Simulation summary

Crystal & Symmetry & System & Method & Result \\
\hline
rhombohedral ZrP2Se6 & R3 & - & r²SCAN+rVV10 & electric field gradient Vzz at Zr -4.35 ×10²¹ V/m²; η of the EFG at Zr 0.00; Zr NQCC (absolute value) 18.5 MHz; maximum zirconium nuclear quadrupole resonance (NQR) frequency 5.55 MHz \\
tetragonal Ag3Te & I4/mmm & (100) slab, 8.5 Å thick film & PBEsol & work function φ 4.38 eV \\
CaAl2Si2 & P-3m1 & - & r2SCAN & one-dimensional r.m.s. amplitude of vibration of calcium atoms at 0 K 0.053 Å; one-dimensional r.m.s. amplitude of vibration of aluminum atoms at 0 K 0.054 Å; one-dimensional r.m.s. amplitude of vibration of silicon atoms at 0 K 0.051 Å \\
cubic Ba2IrPtSe6 & Fm-3m & at p = 2 GPa & PBEsol & DOS near EF (about ±0.2 eV) 1.044 states/eV per atom \\
monoclinic Pd2ZnAl8 & C2/m & - & r2SCAN & stiffness matrix element C44 70.9 GPa; stiffness matrix element C55 54.7 GPa; stiffness matrix element C66 60.4 GPa; stiffness matrix element C15 1.1 GPa; stiffness matrix element C25 -8.2 GPa; stiffness matrix element C35 9.4 GPa \\
monoclinic Fe(PO4)F & C2/c & at T = 600 K & r²SCAN+U & frequency below which phonons contribute 50% of κL 68 cm⁻¹; frequency below which phonons contribute 90% of κL 284 cm⁻¹ \\
ScHf2B6 & P6/mmm & - & r2SCAN & electronic DOS at the Fermi energy 0.15 per eV per atom \\
triclinic Na2Ni7O14 & P-1 & - & r²SCANh & maximum local moment m_max 0.87 μB; saturation magnetisation μ_0M_s 0.00 T; energy gain of the FM state over the most stable alternative spin configuration -3 meV per magnetic atom \\
orthorhombic Sr3Zn2O5 & Ccce & - & r2SCAN & net magnetization 0.00 μ_B/atom \\
trigonal LaScZn2In2 & P3m1 & - & r2SCAN & electric field gradient Vzz at La -3.44 ×10²¹ V/m²; η of the EFG at La 0.00; La NQCC (absolute value) 17.1 MHz; maximum lanthanum nuclear quadrupole resonance (NQR) frequency 3.67 MHz; electric field gradient Vzz at Sc -1.76 ×10²¹ V/m²; η of the EFG at Sc 0.00 \\
rhombohedral Sc3Cu2Zn7 & R-3m & - & r2SCAN & reflectance at 450 nm 40 %; reflectance at 550 nm 43 %; reflectance at 633 nm 61 %; reflectance at 650 nm 63 % \\
Aea2 Si2CN4 (100) on top of Ia-3 Sc2O3 (100) & - & - & r²SCAN+rVV10 with HSE06 band edges & VBM of Si2CN4 relative to Sc2O3 0.339 eV; CBM of Si2CN4 relative to Sc2O3 0.422 eV \\
trigonal Ag2InGaO4 & P-3m1 & p-type conduction & HSE06 + spin-orbit coupling & thermoelectric power (TEP) at 600 K with doping of 1e+18 per cubic centimetre 821 μV K⁻¹; thermoelectric power (TEP) at 600 K with doping of 1e+19 per cubic centimetre 623 μV K⁻¹; thermoelectric power (TEP) at 600 K with doping of 1e+20 per cubic centimetre 425 μV K⁻¹; thermoelectric power (TEP) at 600 K with doping of 1e+21 per cubic centimetre 225 μV K⁻¹ \\
cubic Pd7Ge & Fm-3m & - & r2SCAN & avg. Bader charge (Pd) -0.07 e; avg. Bader charge (Ge) 0.49 e \\
hexagonal UCo3B2 & P6/mmm & - & r2SCAN & U 6d contribution to N(EF) in states per eV per U atom 0.11; U 5f contribution to N(EF) in states per eV per U atom 0.86; Co 3d contribution to N(EF) in states per eV per Co atom 0.37; B 2p contribution to N(EF) in states per eV per B atom 0.10 \\
trigonal AgSbTeO6 & P-31c & - & r2SCAN & vibrational free energy at 50 K 68 meV atom⁻¹; vibrational free energy at 100 K 66 meV atom⁻¹; vibrational free energy at 200 K 55 meV atom⁻¹; vibrational free energy at 298 K 37 meV atom⁻¹; vibrational free energy at 600 K -54 meV atom⁻¹; vibrational free energy at 1000 K -228 meV atom⁻¹ \\